First-principles data

At the r²SCAN+U level, SrFePoO6 (C2) shows a 3d orbital population per Fe atom (occupied states) of 5.6, an occupied Fe 3d band centre relative to the VBM of -5.65 eV, a 6p orbital population per Po atom (occupied states) of 1.3, an occupied Po 6p band centre relative to the VBM of -4.83 eV, a 2p orbital population per O atom (occupied states) of 5.0 and an occupied O 2p band centre relative to the VBM of -2.45 eV.
At the r²SCAN+rVV10 level, Ba₆BiBr₃Sb₂ (C2/m) shows a 5s orbital population per Sb atom (occupied states) of 1.8, an occupied Sb 5s band centre relative to the VBM of -7.45 eV, a 5p orbital population per Sb atom (occupied states) of 5.0, an occupied Sb 5p band centre relative to the VBM of -0.62 eV, a 4p orbital population per Br atom (occupied states) of 5.8 and an occupied Br 4p band centre relative to the VBM of -4.47 eV.
According to r2SCAN, Cu₂In₂IrPdTi₂ (P4̄m2) has a 3d orbital population per Ti atom (occupied states) of 2.9, a band center ε_3d − EF of occupied Ti states of -2.03 eV, a 5d orbital population per Ir atom (occupied states) of 8.1, a band center ε_5d − EF of occupied Ir states of -3.05 eV, a 4d orbital population per Pd atom (occupied states) of 9.3 and a band center ε_4d − EF of occupied Pd states of -3.68 eV.
At the r2SCAN level, Th3P4-type Gd₃S₄ shows a 5d orbital population per Gd atom (occupied states) of 1.9, a 4f orbital population per Gd atom (occupied states) of 7.1, a band center ε_4f − EF of occupied Gd states of -6.41 eV, a 3p orbital population per S atom (occupied states) of 4.6 and a band center ε_3p − EF of occupied S states of -4.89 eV.
At the r2SCAN level, potassium actinium copper oxide (KAc₂CuO₅) (P4/mbm) shows a 3p orbital population per K atom (occupied states) of 5.9, an occupied K 3p band centre relative to the VBM of -12.56 eV, a 3d orbital population per Cu atom (occupied states) of 9.0, an occupied Cu 3d band centre relative to the VBM of -3.39 eV, a 6d orbital population per Ac atom (occupied states) of 1.1 and an occupied Ac 6d band centre relative to the VBM of -2.18 eV.
According to r2SCAN, intermetallic Sc₂MoMn₃ (C2/m) has a 3d orbital population per Sc atom (occupied states) of 1.9, a band center ε_3d − EF of occupied Sc states of -1.46 eV, a 4d orbital population per Mo atom (occupied states) of 5.7, a band center ε_4d − EF of occupied Mo states of -1.95 eV, a 3d orbital population per Mn atom (occupied states) of 5.6 and a band center ε_3d − EF of occupied Mn states of -2.78 eV.
According to r²SCAN+rVV10, C4H16Ga2MnN4S4 (C2/c) has a 4s orbital population per Ga atom (occupied states) of 0.9, an occupied Ga 4s band centre relative to the VBM of -8.04 eV, a 4p orbital population per Ga atom (occupied states) of 1.1, an occupied Ga 4p band centre relative to the VBM of -3.56 eV, a 2p orbital population per C atom (occupied states) of 2.9 and an occupied C 2p band centre relative to the VBM of -6.78 eV.
At the r2SCAN level, Ag4HfF10 (I4/m) shows a 4d orbital population per Ag atom (occupied states) of 9.6, a band center ε_4d − EF of occupied Ag states of -1.78 eV, a 5d orbital population per Hf atom (occupied states) of 1.4, a band center ε_5d − EF of occupied Hf states of -5.17 eV, a 2p orbital population per F atom (occupied states) of 5.6 and a band center ε_2p − EF of occupied F states of -4.03 eV.
At the r²SCAN+U level, copper manganese fluoride (Cu₅MnF₁₂) (C2/m) shows a 3d orbital population per Cu atom (occupied states) of 9.1, an occupied Cu 3d band centre relative to the VBM of -4.43 eV, a 3d orbital population per Mn atom (occupied states) of 5.1, an occupied Mn 3d band centre relative to the VBM of -2.08 eV, a 2p orbital population per F atom (occupied states) of 5.7 and an occupied F 2p band centre relative to the VBM of -4.82 eV.
At the r²SCAN+rVV10 level, GeSe₃Sn₂ (Immm) shows a 5s orbital population per Sn atom (occupied states) of 1.9, a band center ε_5s − EF of occupied Sn states of -6.40 eV, a 5p orbital population per Sn atom (occupied states) of 1.8, a 4s orbital population per Ge atom (occupied states) of 1.9, a band center ε_4s − EF of occupied Ge states of -7.73 eV and a 4p orbital population per Ge atom (occupied states) of 1.9.
According to r²SCAN+rVV10, cesium rubidium yttrium bromide (Cs₂RbYBr₆) (P2₁/c) has a 5p orbital population per Cs atom (occupied states) of 6.0, an occupied Cs 5p band centre relative to the VBM of -6.28 eV, a 4p orbital population per Rb atom (occupied states) of 6.0, an occupied Rb 4p band centre relative to the VBM of -8.81 eV, a 4d orbital population per Y atom (occupied states) of 1.7 and a 4p orbital population per Br atom (occupied states) of 5.6.
At the r²SCAN+rVV10 level, AcSSb (P4/nmm) shows a 6d orbital population per Ac atom (occupied states) of 1.9, a 5f orbital population per Ac atom (occupied states) of 0.4, a band center ε_5f − EF of occupied Ac states of -2.82 eV, a 5s orbital population per Sb atom (occupied states) of 1.6, a band center ε_5s − EF of occupied Sb states of -9.05 eV and a 5p orbital population per Sb atom (occupied states) of 3.3.
At the r2SCAN level, intermetallic La₂Mg₄IrCu (Amm2) shows a 5d orbital population per La atom (occupied states) of 2.8, a band center ε_5d − EF of occupied La states of -1.88 eV, a 4f orbital population per La atom (occupied states) of 0.2, a band center ε_4f − EF of occupied La states of -1.40 eV, a 5d orbital population per Ir atom (occupied states) of 8.5 and a band center ε_5d − EF of occupied Ir states of -2.34 eV.
At the r2SCAN level, PdPt9Al2 (P4/mmm) shows a 4d orbital population per Pd atom (occupied states) of 9.2, a band center ε_4d − EF of occupied Pd states of -2.78 eV, a 5d orbital population per Pt atom (occupied states) of 9.0, a band center ε_5d − EF of occupied Pt states of -3.57 eV, a 3p orbital population per Al atom (occupied states) of 2.1 and a band center ε_3p − EF of occupied Al states of -5.15 eV.
According to r2SCAN, calcium titanium iridium oxide (Ca₂TiIrO₆) (P2₁/c) has a 3d orbital population per Ti atom (occupied states) of 2.1, a band center ε_3d − EF of occupied Ti states of -4.75 eV, a 5d orbital population per Ir atom (occupied states) of 6.7, a band center ε_5d − EF of occupied Ir states of -3.79 eV, a 2p orbital population per O atom (occupied states) of 5.1 and a band center ε_2p − EF of occupied O states of -4.15 eV.
At the r2SCAN level, ScZrPt2Zn2 (P-3m1) shows a 3d orbital population per Zn atom (occupied states) of 9.9 and a band center ε_3d − EF of occupied Zn states of -7.29 eV.